First-principles data

Q: What does DFT-r2SCAN give for KAlPH (P63mc)?
A: The m_e* is 0.44 mₑ.

Q: What does r2SCAN+rVV10 give for C4H14ClErO9 (#15)?
A: The m_e* is 8.80 mₑ.